1. SrTe2 in I4/mcm: r2SCAN+rVV10 net magnetic moment 0.00 μB per formula unit
2. CeScSi in I4/mmm: PBEsol+SOC total spin moment 0.88 μB/formula unit
3. samarium disulfide in Pbcm: r2SCAN+D3(BJ) (remark: another spin order may be lower) total spin moment 4.74 μB/formula unit
4. YO(OH) in Cmc21: r2SCAN+rVV10 magnetic moment per formula unit 0.00 μB
5. Al4Nb2Nd in I4/mmm: HISS (remark: another spin order may be lower) net moment 3.44 μB/formula unit
6. HfO6Sn2Ti in R3m: r²SCAN magnetic moment 0.00 μB per formula unit
7. Au7V5 in C2/m: MS2 (remark: another spin order may be lower) net magnetic moment 10.44 μB/formula unit
8. Mg5VO6 in C2/m: HSE06 magnetic moment 0.00 μB/formula unit
9. CoInNi in P3m1: LAK (remark: another spin order may be lower) total spin moment 1.87 μB/formula unit
10. MnFe3Si4 in R3: PBEsol (remark: the magnetic order is undecided) magnetic moment 0.86 μB per formula unit
11. Co7PbPd24 in Pm-3m: r²SCAN magnetic moment 22.00 μB/formula unit
12. Ag2Br6Zr in R-3: r2SCAN+rVV10 total spin moment per formula unit 0.00 μB
13. CuZnGaSe3 in I-42d: r2SCAN+rVV10 magnetic moment per formula unit 0.00 μB
14. Cl6GdNaRb2 in P21/c: r2SCAN+rVV10 (remark: the magnetic order is undecided) net magnetic moment 7.0 μB per formula unit
15. Co3(HPO4)(PO4)(OH)2 in P1: r2SCAN+U (remark: the magnetic order is undecided) total magnetic moment 2.00 μB per formula unit
16. SrMg3SnSbF in P4/nmm: r²SCAN magnetic moment 0.00 μB/formula unit